At the DFT (r2SCAN) level, CrMn$_3$Rh$_{12}$ (space group No. 123) shows a states at the Fermi level per eV per atom of its element (Cr 3d) of 0.91, a states at the Fermi level per eV per atom of its element (Mn 3d) of 0.48 and a states at the Fermi level per eV per atom of its element (Rh 4d) of 0.99.

According to DFT (r2SCAN), Sc2NbAlB8 (space group P6/mmm) has a shear modulus of 161 GPa, a Young's modulus of 388 GPa, a Poisson ratio of 0.20, a density of 4.38 g/cm³, a hydrostatic bulk modulus of 217 GPa and a universal anisotropy index of 1.7.

According to DFT (r2SCAN), Ta migration by the interstitial mechanism in AlN (space group P63mc) (wurtzite, charge +2, unpaired electrons: 1) has a migration barrier (within the (0 0 1) plane) of 1.54 eV and a upper bound on the migration barrier (in all three dimensions) of 2.02 eV.

At the r2SCAN+rVV10 level, Fm-3m CdO(100) on Fd-3m Gd2Ti2O7(100) shows a work of separation of 0.817 J/m², a shortest distance across of 1.92 Å and an interface dipole of -0.925 eV.

At the hybrid DFT (HSE06) level, Ag$_2$Cu$_2$TiS$_4$ (space group No. 121) shows an electronic permittivity of 6.42, a refractive index of 2.53, a birefringence of 0.059, a reflectance below the gap of 0.188 and an electronic polarisability of 27.5 Å³ per formula unit.

According to r2SCAN+rVV10 with HSE06 band edges, a $\mathrm{Va_{Ag}}$ center in AgGaTeSe (space group No. 9) has a transition level above valence band (0/-1) of 0.03 eV and a transition level below conduction band (0/-1) of 1.26 eV.

At the DFT (r2SCAN) level, LiGe2N3 (space group Cmc21) shows a mean Bader charge (Li) of 0.88 e, a mean Bader charge (Ge) of 2.11 e and a mean Bader charge (N) of -1.70 e.

According to r2SCAN with HSE06 band edges, a $\mathrm{N_{O}}$ center in HfZr$_3$O$_8$ (space group No. 121) (site 8i at 0.25 0.25 0.85, in the growth that favours it most) (remark: further charges may be stable) has a formation energy with Fermi level at valence band top (charge +3) of -4.23 eV, a formation energy with Fermi level at valence band top (charge +2) of -2.37 eV, a formation energy with Fermi level at valence band top (charge 0) of 2.52 eV and a formation energy with Fermi level at valence band top (charge -1) of 4.13 eV.

At the DFT (r2SCAN) level, CaCu$_9$Ge$_4$ (space group No. 140) shows a states at the Fermi level of 0.19 per eV per atom.

At the optPBE-vdW level, pyrite-type CoPS shows a formation energy of -0.6 eV per atom.

At the r2SCAN+U level, Na$_3$CaMgCr$_3$Si$_8$O$_{24}$ (space group No. 3) shows an energy above hull of 1 meV/atom and a density of 3.51 g/cm³.

At the DFT (r2SCAN) level, Ba$_2$Ir$_2$Ga$_2$B (001) (space group No. 12) (terminated by Ba over Ga) shows a work function of 2.1 eV.

At the DFT (r2SCAN) level, Ti$_4$Mn$_3$Ga (space group No. 123) shows a nearest neighbours (Ti–Mn) of 2.54 Å and a nearest neighbours (Ti–Ga) of 2.72 Å.

At the PBEsol+DMFT level, Co5Al3 (space group P3m1) (on the lattice of Cu5Al3) shows a largest lasting moment of a d shell in the paramagnet of 1.144 μB, a largest instantaneous moment of a d shell of 1.753 μB and a mass enhancement of the quasiparticles of 2.531.

At the r2SCAN+rVV10 level, K$_8$As$_2$Se (space group No. 71) shows an electrons per atom (filled shells, Se 4p) of 5.4 and a band centre from the valence band top (filled shells, Se 4p) of -2.18 eV.

At the DFT (r2SCAN) level, Ca$_2$Ir$_4$ZnP$_3$ (space group No. 115) shows an elastic constant (C11) of 235 GPa, an elastic constant (C12) of 137 GPa, an elastic constant (C13) of 138 GPa, an elastic constant (C33) of 271 GPa, an elastic constant (C44) of 60.4 GPa and an elastic constant (C66) of 78.8 GPa.